First-principles data

Within SevenNet-0 (machine-learned potential), Mg5S4Te (I-4) is found to have a unit-cell volume of 498.4 Å³, a number of formula units Z of 2 and a volume per atom of 24.92 Å³.